First-principles data

compound & space group & case & functional & remark & result \\
\hline
orthorhombic ordered CdSe$_{0.75}$Te$_{0.25}$ & Pmmm & - & PBEsol & - & density of states within about 0.2 eV of the Fermi level 0.285 states/eV per atom \\
InGa2F9 & P321 & - & r2SCAN & signs depend on the cell's orientation & electrons' part of the Pockels coefficient (r41) 0.00 pm/V; electrons' part of the Pockels coefficient (r11) -0.14 pm/V \\
SrBeSi5 & P21/c & - & r2SCAN & - & density 2.99 g/cm³; cohesive energy 4.28 eV/atom; states at Fermi level 0.02 per eV per atom \\
Y2CuZn & Fm-3m & - & r2SCAN & - & absorption of a small sphere in water (400 to 700 nm) 21 μm²/μm³; absorption of a small sphere in water (700 to 1350 nm) 8.8 μm²/μm³ \\
cubic ZnO$_2$ & Pa-3 & +3% uniaxial strain along [111], other dimensions held & HSE06 & - & calculated smallest direct gap 4.435 eV; energy relative to the unstrained cell 6.348 meV/atom; uniaxial stress, positive in tension 7.492 GPa \\
Li2Ba3Si2 & Pbcm & - & HSE06 & - & calculated band gap 0.55 eV \\
beta-Mg$_3$As$_2$ & P-3m1 & - & r2SCAN & - & electron mass (in the ab plane) 0.36 m_e; electron mass (along c) 0.25 m_e \\
cubic BaSrMgTeO$_6$ & F-43m & - & r2SCAN & - & Frohlich coupling (hole) 4.8; Frohlich coupling (electron) 2.2 \\